DFT results

crystal, symmetry, functional, result
C18H18N2O2, "P-1, No. 2", r2SCAN+rVV10, mean Bader basin volume (C) 10.1 Å³; mean Bader basin volume (H) 6.1 Å³; mean Bader basin volume (O) 17.8 Å³; mean Bader basin volume (N) 14.5 Å³
Cr4Mo3W, "Pmmm, No. 47", r²SCAN, mean Bader basin volume (W) 17.1 Å³; mean Bader basin volume (Mo) 15.8 Å³; mean Bader basin volume (Cr) 11.2 Å³
CaSe6Sn5, "C2/m, No. 12", r2SCAN+rVV10, mean Bader basin volume (Ca) 14.1 Å³; mean Bader basin volume (Sn) 23.7 Å³; mean Bader basin volume (Se) 31.7 Å³
C7H4O6Ru, "P21/c, No. 14", r2SCAN+rVV10, mean Bader basin volume (Ru) 15.0 Å³; mean Bader basin volume (H) 5.1 Å³; mean Bader basin volume (C) 9.5 Å³; mean Bader basin volume (O) 18.4 Å³
GaLaNb, "P4/nmm, No. 129", r²SCAN, mean Bader basin volume (La) 27.4 Å³; mean Bader basin volume (Nb) 19.7 Å³; mean Bader basin volume (Ga) 27.2 Å³
O5Ti4, "I4/m, No. 87", r2SCAN+U, mean Bader basin volume (Ti) 8.6 Å³; mean Bader basin volume (O) 12.1 Å³
Mg6Rh5Sn, "Immm, No. 71", r²SCAN, mean Bader basin volume (Mg) 5.3 Å³; mean Bader basin volume (Rh) 26.0 Å³; mean Bader basin volume (Sn) 25.6 Å³
RbSb, "P212121, No. 19", r2SCAN+rVV10, mean Bader basin volume (Rb) 31.9 Å³; mean Bader basin volume (Sb) 51.5 Å³